compound, symmetry, case, functional, lowest ω_opt(Γ) (< 0 if imaginary) [1/cm]
InAl3N2As2, "P3m1, no. 156", at 10 GPa, HSE06, 43.26
In2Ga2BAs5, "I-4m2, no. 119", +1.5% axial strain in the [110] direction, GFN1-xTB (tight binding), -31.44